Calculated properties

| crystal | symmetry | functional | remark | result |
|---|---|---|---|---|
| monoclinic Be₃ZnS₃Te | Pm | r2SCAN | - | unit cell volume 141.8 Å³; number of atoms in the cell 8; volume per atom 17.73 Å³ |
| hexagonal Mg-Cu-In compound MgCu₂In | P6₃/mmc | r2SCAN | - | unit cell volume (Z = 2) 131.7 Å³ |
| CaNiZnSi2 | I-4m2 | MS-B86bl | - | unit cell volume 163.8 Å³; number of formula units Z 2; volume per atom 16.38 Å³ |
| hexagonal Ta₂Nb₃C₂N₃ | P6̄m2 | PBEsol | - | unit cell volume (Z = 1) 109.0 Å³ |
| CaAu2GeS4 | I222 | r2SCAN | - | unit cell volume (16 atoms) 385.0 Å³; volume per atom 24.06 Å³ |
| Sc3SiN | P4/mbm | r2SCAN | - | unit cell volume 162.9 Å³; number of atoms in the cell 10; volume per atom 16.29 Å³ |
| H | Cmce | LDA | - | unit cell volume 56.41 Å³; number of atoms in the cell 8; volume per atom 7.051 Å³ |
| Zr3S4Te2 | C2/m | HSE06+D3(BJ) | - | unit cell volume 438.0 Å³; number of formula units Z 2 |
| triclinic MgBeSi₂AsP₃ | P1 | HSE03 | - | unit cell volume (8 atoms) 153.8 Å³ |
| tetragonal Mg₂BeZnSe₄ (magnesium beryllium zinc selenide) | I4̄2m | HSE06 | - | unit cell volume 367.7 Å³; number of atoms in the cell 16 |
| monoclinic W₃GeSi₅ | Cm | PET-OMAD-S (machine-learned potential) | - | unit cell volume (18 atoms) 245.4 Å³; volume per atom 13.63 Å³ |
| orthorhombic Cu₂Mg₂O₃ (copper magnesium oxide) | P222 | r2SCAN | - | unit cell volume (Z = 11) 836.2 Å³; volume per atom 10.86 Å³ |
| O | P42/mnm | r2SCAN+D3(BJ) | doubtful | unit cell volume (4 atoms) 71.83 Å³; volume per atom 17.96 Å³ |
| Sb4O4TeS | Cmmm | LDA | - | unit cell volume (20 atoms) 333.8 Å³ |
| monoclinic NaAgHgCl₅ (sodium silver mercury chloride) | Cc | r2SCAN+rVV10 | - | unit cell volume (Z = 4) 806.7 Å³ |
| Na2LiAlF6 | P21/c | PBE | - | unit cell volume (Z = 2) 220.4 Å³ |